First-principles data

1. Ag0.5Cu1.5O (Pn-3m), randomly substituted solid solution: hybrid DFT (HSE06) computed electronic band gap E_g with SOC included 1.55 eV, computed band-gap bowing 0.86 eV
2. Ir2 Mg8 Ni1 (C2/m): DFT (r2SCAN) computed electronic band gap E_g with SOC included 0.00 eV